Computed values

At the r2SCAN+D3(BJ) level, BaZnO$_2$ (barium zincate) [P3$_1$21] shows a static permittivity of 13.
According to MS2, Co$_3$GeY$_2$ [R$\bar{3}$m] (remark: doubtful: it includes the strain energy of another functional's geometry) has an energy of formation of -0.3 eV per atom.
According to r2SCAN+rVV10, As$_3$PSe$_3$Y$_8$ [R$\bar{3}$m] has a mean Bader charge (Y) of 1.62 e, a mean Bader charge (As) of -2.03 e, a mean Bader charge (P) of -2.04 e and a mean Bader charge (Se) of -1.61 e.
According to r2SCAN+rVV10, Er(OH)Se [Pnma] has a density of 6.85 g/cm³ and an energy above competing phases of -15 meV/atom.
At the r2SCAN+U level, a (10$\bar{1}$)-oriented surface of AlCrO$_6$Y$_2$ [P2$_1$/c] (2 O termination above O) shows an outer atoms move out from slab middle (O) of -0.18 Å.
According to r2SCAN+U, InUBr5 [C2/c] has an energy above hull of 102 meV/atom and a density of 4.50 g/cm³.
At the r2SCAN+U level, pyrochlore iron trifluoride (remark: without scattering by spins) shows a lattice thermal conductivity along a at 300 K by the Boltzmann equation in r2SCAN+U of 5.02 W/(m K), a lattice thermal conductivity along b at 300 K by the Boltzmann equation in r2SCAN+U of 5.02 W/(m K), a lattice thermal conductivity along c at 300 K by the Boltzmann equation in r2SCAN+U of 5.02 W/(m K), a lattice thermal conductivity in its best direction at 300 K by the Boltzmann equation in r2SCAN+U of 5.02 W/(m K) and a mean lattice thermal conductivity with one isotope of each element at 300 K by the Boltzmann equation in r2SCAN+U of 5.02 W/(m K).
At the HSE06 level, RuSn$_2$ [I4/mcm] shows a lowest optical phonon at the zone centre (negative if imaginary) of 92.10 cm⁻¹.